compound	symmetry	functional	result
Gd3CuO6	P-1, no. 2	r²SCAN	unit cell volume (Z = 1) 133.6 Å³; volume per atom 13.36 Å³
C28H30O2S2	P-1, no. 2	PET-OMat-S+D3(BJ) (machine-learned potential)	unit cell volume (Z = 1) 570.3 Å³
VPd3	R-3m	PBEsol	unit cell volume (hexagonal axes) 169.6 Å³; number of atoms in the cell 12
InGaSbBi	R3m, no. 160	PBEsol	unit cell volume (hexagonal axes) 397.9 Å³; number of atoms in the cell 12